sulvanite-type TaCu3S4 (P-43m, No. 215)
functional: r2SCAN
ρ: 5.01 g/cm3
signed distance to the hull of all other phases (positive above): -64 meV/atom
energy of cohesion: 4.65 eV atom⁻¹

BeHf2B3 (Pmm2, No. 25)
functional: r2SCAN
ρ: 10.49 g/cm3
signed distance to the hull of all other phases (positive above): 12 meV/atom
energy of cohesion: 6.73 eV atom⁻¹
electronic DOS g(EF): 0.22 per eV per atom

Sr2Ni4InSb3 (P-4m2)
functional: r2SCAN
ρ: 7.22 g/cm3

Pd2Se (Pnma)
functional: r2SCAN
ρ: 9.70 g/cm3
signed distance to the hull of all other phases (positive above): 103 meV/atom
energy of cohesion: 3.75 eV atom⁻¹
electronic DOS g(EF): 0.56 per eV per atom

K3OCl (Pnma, No. 62)
functional: r2SCAN
ρ: 2.10 g/cm3
signed distance to the hull of all other phases (positive above): 16 meV/atom
energy of cohesion: 2.92 eV atom⁻¹

amorphous Fe56B20Zr15P9
functional: r2SCAN
remark: a learned potential made the glass
mass density: 6.829 g/cm3
formation energy per atom (E_form): -0.198 eV atom⁻¹

ScBiS3 (P21/m, No. 11)
functional: r2SCAN+D4
ρ: 4.82 g/cm3
signed distance to the hull of all other phases (positive above): 58 meV/atom

amorphous Ge28Sb7Si6Te59
functional: r2SCAN+rVV10
remark: a learned potential made the glass
mass density: 5.34 g/cm3

Ga2Pt2LaSr (P-3m1, No. 164)
functional: r2SCAN
ρ: 8.896 g/cm3
average nearest-neighbor distance: 2.778 Å
a: 4.387 Å
c lattice constant: 8.467 Å
⟨dNN⟩ (La site, 12-fold coordination): 3.231 Å

SnRu2Sc (Fm-3m, No. 225)
functional: r2SCAN
ρ: 9.35 g/cm3
signed distance to the hull of all other phases (positive above): -35 meV/atom
energy of cohesion: 5.51 eV atom⁻¹
electronic DOS g(EF): 0.90 per eV per atom

SnPd3Ba (Imma, No. 74)
functional: r2SCAN
ρ: 7.94 g/cm3
signed distance to the hull of all other phases (positive above): 35 meV/atom
energy of cohesion: 4.15 eV atom⁻¹
electronic DOS g(EF): 0.43 per eV per atom